monolayer MoTe2 on Pt(100); r2SCAN+rVV10; work of adhesion W_adh for rigid separation: 1.692 J/m²; height of the monolayer above the substrate surface: 2.381 Å; WF of the contact: 5.813 eV; vacuum-level shift ΔE_vac upon sheet adsorption: -1.393 eV
KInPaCl6 in P-31c; HSE06; computed smallest direct gap: 3.37 eV
VNb₂Mn₃ in I4/mmm; MACE-MPA-0 (machine-learned potential); bulk modulus: 238 GPa
NaCaNi2N2 in P42/nnm; r2SCAN; formation enthalpy: -0.4 eV/atom